| compound | symmetry | method | result |
|---|---|---|---|
| C4O6 | P2_1/c, monoclinic | PET-MAD-S 1.6+D3(BJ) (machine-learned potential) | cell volume 225.0 Å³; number of formula units Z 2 |
| InWN3 | R3m | r²SCAN | cell volume (hexagonal axes, 15 atoms) 186.8 Å³ |
| CuScSn2O6 | Pmm2, orthorhombic | GGA-PBEsol | cell volume 121.9 Å³; number of atoms in the cell 10; volume per atom 12.19 Å³ |
| CaZnSi2N4 | I-4, tetragonal | MS1 | cell volume 182.2 Å³; number of formula units Z 2 |
| La4BiAs2Te | P2/m, monoclinic | r²SCAN | cell volume (Z = 1) 260.1 Å³ |
| CaMgTe2 | R-3m | PET-OMAD-S (machine-learned potential) | cell volume (hexagonal axes) 339.6 Å³; number of atoms in the cell 12 |
| Na2ZrGe2O7 | C2/c, monoclinic | GGA-PBEsol | cell volume 620.6 Å³; number of atoms in the cell 48 |
| Mn4Fe3ZnC2 | Pmmm, orthorhombic | r²SCAN | cell volume 118.0 Å³; number of atoms in the cell 10 |
| Sr6Ga2Al | Immm, orthorhombic | r²SCAN | cell volume 1374 Å³; number of formula units Z 4 |
| TiCl4 | P2/c | r2SCAN+D3(BJ) | cell volume 244.8 Å³; number of formula units Z 2 |
| Sr2Hg3ZnGa4 | P-4m2 | r²SCAN | cell volume 228.2 Å³; number of atoms in the cell 10 |
| B2 ScCd | - | r2SCAN+rVV10 | cell volume (2 atoms) 43.30 Å³; volume per atom 21.65 Å³ |